Compound & Symmetry & Functional & Result \\
\hline
Ta3NbSe10 & P4mm & DFT (PBE) & unit-cell volume (14 atoms) 560.6 Å³; volume per atom 40.04 Å³ \\
Ti3InC2 & P63/mmc & r2SCAN meta-GGA & cell volume (Z = 2) 160.7 Å³ \\
Bi3N5 & #44 & DFT-LDA & unit cell volume (Z = 2) 236.9 Å³; volume per atom 14.81 Å³ \\
tetragonal YNbO4 & I41/a & r2SCAN meta-GGA & unit cell volume (24 atoms) 296.8 Å³ \\
In2SiS & R-3m & r2SCAN+SOC & unit-cell volume (hexagonal axes) 261.4 Å³; number of formula units Z 3 \\
BaPbSn2O6 & #123 & DFT (PBEsol) & volume of the unit cell 137.9 Å³; number of atoms in the cell 10 \\
K2CuNbSe4 & Fddd & r2SCAN+rVV10 & cell volume (64 atoms) 1819 Å³ \\
CuBSSe & #24 & SOGGA & unit cell volume (16 atoms) 238.9 Å³ \\
SrAl2PtPb & Fmm2 & N12 & volume of the unit cell 447.4 Å³; number of atoms in the cell 20 \\
In7N2P4As & #160 & DFT (PBEsol) & cell volume V (hexagonal axes) 955.6 Å³; number of formula units Z 3; volume per atom 22.75 Å³ \\
1T-TaTe2 & #164 & DFT-LDA & unit cell volume 75.17 Å³; number of atoms in the cell 3 \\
Co4Al3Si & #229 & r2SCAN meta-GGA & cell volume V (16 atoms) 176.8 Å³ \\
SbGaSe2Te & #8 & rVV10 & unit cell volume 558.8 Å³; number of formula units Z 4 \\
Fe5Co8Al3 & #221 & r2SCAN meta-GGA & unit cell volume 182.1 Å³; number of formula units Z 1 \\
WZrSiGe & #25 & r2SCAN meta-GGA & cell volume (8 atoms) 136.5 Å³; volume per atom 17.07 Å³ \\
Hf2Ti2CN3 & #99 & optB88-vdW & unit-cell volume 88.24 Å³; number of atoms in the cell 8 \\